Calculated properties

Zn2VO4 in Imma | derived from Berry phases for the Born charges (r2SCAN+U) | largest principal value of Z*(V): 6.17 e